| compound | symmetry | functional | result |
|---|---|---|---|
| Y5Pt2 | C2/c, no. 15 | DFT-r2SCAN | unscreened plasma frequency 1.93 eV; Fermi velocity vF (rms) 1.93 ×10⁵ m/s; bulk resistivity × electron mean free path 27.3 ×10⁻¹⁶ Ω m²; smallest principal plasma frequency 1.84 eV; largest intraband plasma frequency 2.04 eV; ρ0λ along the best axis 24.3 ×10⁻¹⁶ Ω m² |
| Sr2PtCu | R3m, no. 160 | r²SCAN+rVV10 | unscreened plasma frequency 4.09 eV; Fermi velocity vF (rms) 5.46 ×10⁵ m/s; bulk resistivity × electron mean free path 16.8 ×10⁻¹⁶ Ω m²; smallest principal plasma frequency 3.81 eV; largest intraband plasma frequency 4.23 eV; ρ0λ along the best axis 15.4 ×10⁻¹⁶ Ω m² |
| CrAl10 | Fd-3m, no. 227 | DFT-r2SCAN | unscreened plasma frequency 2.73 eV; Fermi velocity vF (rms) 3.33 ×10⁵ m/s; bulk resistivity × electron mean free path 24.6 ×10⁻¹⁶ Ω m²; transport spin polarization Pt -4 % |
| Ba2AuAt | R-3m, no. 166 | r²SCAN+rVV10 | unscreened plasma frequency 1.20 eV; Fermi velocity vF (rms) 3.32 ×10⁵ m/s; bulk resistivity × electron mean free path 119 ×10⁻¹⁶ Ω m²; smallest principal plasma frequency 0.66 eV; largest intraband plasma frequency 1.39 eV; ρ0λ along the best axis 89.9 ×10⁻¹⁶ Ω m² |
| YbRh3B2 | P6/mmm, no. 191 | DFT-r2SCAN | unscreened plasma frequency 2.72 eV; Fermi velocity vF (rms) 2.24 ×10⁵ m/s; bulk resistivity × electron mean free path 24.6 ×10⁻¹⁶ Ω m²; smallest principal plasma frequency 2.41 eV; largest intraband plasma frequency 3.27 eV; ρ0λ along the best axis 17.2 ×10⁻¹⁶ Ω m² |
| ordered YSn0.5Si0.5 | Amm2, no. 38 | DFT-r2SCAN | unscreened plasma frequency 3.69 eV; Fermi velocity vF (rms) 5.32 ×10⁵ m/s; bulk resistivity × electron mean free path 19.7 ×10⁻¹⁶ Ω m²; smallest principal plasma frequency 1.94 eV; largest intraband plasma frequency 5.40 eV; ρ0λ along the best axis 8.95 ×10⁻¹⁶ Ω m² |
| Cs2Cu2AuBr6 | C2/m | r²SCAN+rVV10 | unscreened plasma frequency 1.61 eV; Fermi velocity vF (rms) 3.92 ×10⁵ m/s; bulk resistivity × electron mean free path 78.3 ×10⁻¹⁶ Ω m²; smallest principal plasma frequency 0.08 eV; largest intraband plasma frequency 2.41 eV; ρ0λ along the best axis 35.3 ×10⁻¹⁶ Ω m² |
| Y5Si3 | I4/mcm, no. 140 | DFT-r2SCAN | unscreened plasma frequency 1.90 eV; Fermi velocity vF (rms) 2.28 ×10⁵ m/s; bulk resistivity × electron mean free path 36.8 ×10⁻¹⁶ Ω m²; smallest principal plasma frequency 1.66 eV; largest intraband plasma frequency 2.32 eV; ρ0λ along the best axis 29.7 ×10⁻¹⁶ Ω m² |